Computed values

Au2SnSb (10-10) surface [R-3m, no. 166], d_slab = 11.7 Å by HSE06 => theoretical band gap 0.00 eV
KNaSeO4 [I-4, no. 82] by r2SCAN with spin–orbit coupling => valence spin splitting 0.00 meV, conduction spin splitting 0.00 meV
glassy WO (atomic ratio W:O = 25:75), P atom occupying a W site by HSE06 (remark: this method failed its lab check; a learned potential made the glass) => standard deviation over sites of the transition level above valence band (0/-1) 0.35 eV
CsRbAs [Pmma, no. 51] by r2SCAN+rVV10 => states at the Fermi level 0.35 per eV per atom
Ca2CuSi2 [C2/m, no. 12] by r2SCAN => interband ε2 (3 eV) 15, interband ε2 (5 eV) 6.4
hexagonal zirconium monoxide by r2SCAN => mean Bader basin volume (Zr) 15.2 Å³, mean Bader basin volume (O) 10.5 Å³
Nd3AgSiS7 [P6_3, no. 173] by HSE06 (remark: 4f levels left out) => theoretical band gap 2.61 eV
Ca5Cu2N4 [P4/ncc, no. 130] by r2SCAN => mean Bader charge (Ca) 1.42 e, mean Bader charge (Cu) 0.03 e, mean Bader charge (N) -1.80 e